Calculated properties

tetragonal HfPd$_{2}$Cu (No. 123) by r²SCAN => R(450 nm) 43 %, R(550 nm) 50 %, R(633 nm) 47 %, R(650 nm) 46 %
hexagonal LaMgGa$_{4}$ (No. 191) by r²SCAN => R(450 nm) 59 %, R(550 nm) 63 %, R(633 nm) 68 %, R(650 nm) 68 %